DFT results

crystal, space group, method, result
tetragonal Pd2AsO6, P42/mnm, r²SCAN, imaginary part of the interband dielectric function at 0.5 eV 6.0; imaginary part of the interband dielectric function at 0.75 eV 15; imaginary part of the interband dielectric function at 1 eV 19; imaginary part of the interband dielectric function at 1.25 eV 14; imaginary part of the interband dielectric function at 1.5 eV 11; imaginary part of the interband dielectric function at 2 eV 3.9
YMg3Ir, P21/m, r²SCAN, imaginary part of the interband dielectric function at 3 eV 10; imaginary part of the interband dielectric function at 5 eV 5.1
rhombohedral Ta2Nb5Ni6, R-3m, r²SCAN, imaginary part of the interband dielectric function at 3 eV 19; imaginary part of the interband dielectric function at 5 eV 11
tetragonal MgNi2Zn, I4/mmm, r²SCAN, imaginary part of the interband dielectric function at 3 eV 8.1; imaginary part of the interband dielectric function at 5 eV 5.9
monoclinic Ag8ZnAl4, C2/m, r²SCAN, imaginary part of the interband dielectric function at 0.5 eV 72; imaginary part of the interband dielectric function at 0.75 eV 37; imaginary part of the interband dielectric function at 1 eV 24; imaginary part of the interband dielectric function at 1.25 eV 22; imaginary part of the interband dielectric function at 1.5 eV 19; imaginary part of the interband dielectric function at 2 eV 17
rhombohedral InTeS2, R-3m, r2SCAN+rVV10, imaginary part of the interband dielectric function at 0.5 eV 0.81; imaginary part of the interband dielectric function at 0.75 eV 1.7; imaginary part of the interband dielectric function at 1 eV 6.4; imaginary part of the interband dielectric function at 1.25 eV 7.2; imaginary part of the interband dielectric function at 1.5 eV 6.4; imaginary part of the interband dielectric function at 2 eV 3.0
trigonal Hf2Ni4ZnIn, P-3m1, r²SCAN, imaginary part of the interband dielectric function at 0.5 eV 44; imaginary part of the interband dielectric function at 0.75 eV 31; imaginary part of the interband dielectric function at 1 eV 23; imaginary part of the interband dielectric function at 1.25 eV 23; imaginary part of the interband dielectric function at 1.5 eV 19; imaginary part of the interband dielectric function at 2 eV 13
Mn3Pt, I4/mmm, r²SCAN, imaginary part of the interband dielectric function at 3 eV 16; imaginary part of the interband dielectric function at 5 eV 7.8
tetragonal CrPt2Au, P4/mmm, r²SCAN, imaginary part of the interband dielectric function at 3 eV 15; imaginary part of the interband dielectric function at 5 eV 6.9
cubic YZr7, Fm-3m, r²SCAN, imaginary part of the interband dielectric function at 0.5 eV 32; imaginary part of the interband dielectric function at 0.75 eV 39; imaginary part of the interband dielectric function at 1 eV 38; imaginary part of the interband dielectric function at 1.25 eV 31; imaginary part of the interband dielectric function at 1.5 eV 23; imaginary part of the interband dielectric function at 2 eV 17
orthorhombic Sr2CuN, Cmcm, r²SCAN, imaginary part of the interband dielectric function at 3 eV 6.3; imaginary part of the interband dielectric function at 5 eV 3.1
monoclinic Ta2IrS6, C2/m, r2SCAN+rVV10, imaginary part of the interband dielectric function at 3 eV 6.9; imaginary part of the interband dielectric function at 5 eV 9.1
hexagonal Y2Au3Al6, P-62m, r²SCAN, imaginary part of the interband dielectric function at 3 eV 18; imaginary part of the interband dielectric function at 5 eV 6.8
tetragonal La4Sn2N, I4/mmm, r²SCAN, imaginary part of the interband dielectric function at 0.5 eV 22; imaginary part of the interband dielectric function at 0.75 eV 16; imaginary part of the interband dielectric function at 1 eV 16; imaginary part of the interband dielectric function at 1.25 eV 16; imaginary part of the interband dielectric function at 1.5 eV 15; imaginary part of the interband dielectric function at 2 eV 12
Cu8Ge2Si, Immm, r²SCAN, imaginary part of the interband dielectric function at 3 eV 15; imaginary part of the interband dielectric function at 5 eV 7.3
tetragonal NpAm4O10, I4/mmm, r²SCAN, imaginary part of the interband dielectric function at 0.5 eV 27; imaginary part of the interband dielectric function at 0.75 eV 8.0; imaginary part of the interband dielectric function at 1 eV 4.6; imaginary part of the interband dielectric function at 1.25 eV 5.0; imaginary part of the interband dielectric function at 1.5 eV 5.3; imaginary part of the interband dielectric function at 2 eV 1.3
orthorhombic LiBa2AlSi2, Ibam, r²SCAN, imaginary part of the interband dielectric function at 0.5 eV 7.1; imaginary part of the interband dielectric function at 0.75 eV 5.8; imaginary part of the interband dielectric function at 1 eV 5.9; imaginary part of the interband dielectric function at 1.25 eV 7.9; imaginary part of the interband dielectric function at 1.5 eV 10; imaginary part of the interband dielectric function at 2 eV 16
YPd2Zn9, I41/amd, r²SCAN, imaginary part of the interband dielectric function at 3 eV 16; imaginary part of the interband dielectric function at 5 eV 4.9
orthorhombic V12IrGe3, Pmmm, r²SCAN, imaginary part of the interband dielectric function at 3 eV 19; imaginary part of the interband dielectric function at 5 eV 10
tetragonal Y5RuAu4, P4/mmm, r²SCAN, imaginary part of the interband dielectric function at 0.5 eV 81; imaginary part of the interband dielectric function at 0.75 eV 42; imaginary part of the interband dielectric function at 1 eV 23; imaginary part of the interband dielectric function at 1.25 eV 14; imaginary part of the interband dielectric function at 1.5 eV 11; imaginary part of the interband dielectric function at 2 eV 9.7
tetragonal CrMnNi2, I-4m2, r²SCAN, imaginary part of the interband dielectric function at 3 eV 23; imaginary part of the interband dielectric function at 5 eV 8.5
tetragonal Y2Pt3CuGe4, P-4m2, r²SCAN, imaginary part of the interband dielectric function at 0.5 eV 46; imaginary part of the interband dielectric function at 0.75 eV 34; imaginary part of the interband dielectric function at 1 eV 26; imaginary part of the interband dielectric function at 1.25 eV 21; imaginary part of the interband dielectric function at 1.5 eV 16; imaginary part of the interband dielectric function at 2 eV 11
tetragonal Cu5Zn3, P4/mmm, r²SCAN, imaginary part of the interband dielectric function at 0.5 eV 53; imaginary part of the interband dielectric function at 0.75 eV 11; imaginary part of the interband dielectric function at 1 eV 4.5; imaginary part of the interband dielectric function at 1.25 eV 2.3; imaginary part of the interband dielectric function at 1.5 eV 1.3; imaginary part of the interband dielectric function at 2 eV 0.56
Zr3Ir5, Cmmm, r²SCAN, imaginary part of the interband dielectric function at 0.5 eV 50; imaginary part of the interband dielectric function at 0.75 eV 38; imaginary part of the interband dielectric function at 1 eV 31; imaginary part of the interband dielectric function at 1.25 eV 35; imaginary part of the interband dielectric function at 1.5 eV 30; imaginary part of the interband dielectric function at 2 eV 26
monoclinic Hg2USe2, C2/m, r2SCAN+rVV10, imaginary part of the interband dielectric function at 3 eV 9.8; imaginary part of the interband dielectric function at 5 eV 8.0
Gd2Sc2Ge2O, I4/mmm, r²SCAN, imaginary part of the interband dielectric function at 3 eV 11; imaginary part of the interband dielectric function at 5 eV 7.7
monoclinic La2Ni2Zn3Al, Cm, r²SCAN, imaginary part of the interband dielectric function at 3 eV 14; imaginary part of the interband dielectric function at 5 eV 6.3
orthorhombic KRhPaS3, Cmcm, r²SCAN, imaginary part of the interband dielectric function at 0.5 eV 0.71; imaginary part of the interband dielectric function at 0.75 eV 3.3; imaginary part of the interband dielectric function at 1 eV 6.6; imaginary part of the interband dielectric function at 1.25 eV 8.7; imaginary part of the interband dielectric function at 1.5 eV 6.4; imaginary part of the interband dielectric function at 2 eV 6.7
tetragonal Sc2NiZn, P4/mmm, r²SCAN, imaginary part of the interband dielectric function at 0.5 eV 61; imaginary part of the interband dielectric function at 0.75 eV 20; imaginary part of the interband dielectric function at 1 eV 18; imaginary part of the interband dielectric function at 1.25 eV 13; imaginary part of the interband dielectric function at 1.5 eV 8.4; imaginary part of the interband dielectric function at 2 eV 11
monoclinic Ag4ZnGa5, C2/m, r²SCAN, imaginary part of the interband dielectric function at 3 eV 8.8; imaginary part of the interband dielectric function at 5 eV 3.3
BaNi6P2, P4/mmm, r²SCAN, imaginary part of the interband dielectric function at 3 eV 8.6; imaginary part of the interband dielectric function at 5 eV 5.8
ZrRhIrSn, F-43m, r²SCAN, imaginary part of the interband dielectric function at 0.5 eV 137; imaginary part of the interband dielectric function at 0.75 eV 52; imaginary part of the interband dielectric function at 1 eV 25; imaginary part of the interband dielectric function at 1.25 eV 11; imaginary part of the interband dielectric function at 1.5 eV 9.9; imaginary part of the interband dielectric function at 2 eV 14